Formula & Space group & Method & Convex hull distance ΔE$_{hull}$ [meV per atom] & Cohesive energy (E$_{coh}$) [eV/atom] & Volumetric mass density [g/cm3] & Spin-orbit-corrected formation energy per atom [eV/atom] \\
\hline
RbTlCuCl$_5$ & C2/c & r2SCAN+rVV10 & 67 & 2.97 & 3.90 & -1.227 \\